Simulation summary

When vacancy-ordered double perovskite K2PdCl6 is calculated with r2SCAN shifted to the HSE06 gap, the direct absorption at 589 nm is 0.00 per μm and the efficiency of an ideal solar cell 0.5 μm thick by direct absorption is 6.2 %.
When CaCu3Pt4O12 (space group Im-3, #204) is calculated with r2SCAN shifted to the HSE06 gap, the direct absorption at 589 nm is 0.18 per μm and the efficiency of an ideal solar cell 0.5 μm thick by direct absorption is 17.1 %.